Calculated properties

PBEsol gives Ta4PtC4 (space group I4/m) a unit cell volume (18 atoms) of 219.2 Å³.
PBEsol predicts that Sr2ScBiO6 (space group R-3, No. 148) has a volume of the conventional unit cell (hexagonal axes) of 413.3 Å³ and a number of formula units Z of 3.
PBEsol predicts that TaW3Mo3Al (space group R3, No. 146) has a volume of the unit cell (hexagonal axes) of 377.0 Å³, a number of atoms in the cell of 24 and a volume per atom of 15.71 Å³.
r2SCAN predicts that ScFeIn2 (space group Cmcm, No. 63) has a cell volume (16 atoms) of 320.6 Å³.
MACE-MPA-0 (machine-learned potential) predicts that LaB4C4 (space group P-6m2, No. 187) has a cell volume (Z = 1) of 114.3 Å³ and a volume per atom of 12.70 Å³.
r2SCAN+rVV10 gives AgCu3Ga4Te8 (space group P1) a cell volume V of 442.9 Å³ and a number of formula units Z of 1.
r2SCAN+D3(BJ)-ATM predicts that CsRbLiBi (space group P21/m, No. 11) has a cell volume V of 338.8 Å³, a number of formula units Z of 2 and a volume per atom of 42.35 Å³.
ωB97X predicts that NaSr2SbO (space group P4/mmm, No. 123) has a unit-cell volume of 125.5 Å³ and a number of formula units Z of 1.
PBEsol+D3(BJ) gives BaSr2CaO4 (space group Cmmm, No. 65) a unit cell volume of 263.2 Å³, a number of formula units Z of 2 and a volume per atom of 16.45 Å³.
r2SCAN gives cubic HgF2 a unit cell volume (12 atoms) of 170.9 Å³.
r2SCAN gives AgCu2In (space group F-43m) a unit-cell volume (Z = 4) of 247.1 Å³.
r2SCAN gives Sb2BiBrI2 (space group P21, No. 4) (remark: doubtful: it relaxed to a cell whose proportions differ from the given one's by over 8%) a cell volume of 435.2 Å³ and a number of formula units Z of 2.
GFN1-xTB (tight binding) gives Ga4P2AsSb (space group Cm, No. 8) a unit cell volume of 388.9 Å³ and a number of formula units Z of 2.
PBEsol predicts that HfMoZr2Si4 (space group Pmmm, No. 47) has a conventional cell volume (8 atoms) of 131.9 Å³.
PBEsol predicts that Mg2Hg (space group Pnma, No. 62) has a volume of the unit cell (12 atoms) of 248.4 Å³ and a volume per atom of 20.70 Å³.
r2SCAN predicts that In2SbAl2P5 (space group I-4m2) has a volume of the conventional unit cell of 491.2 Å³ and a number of formula units Z of 2.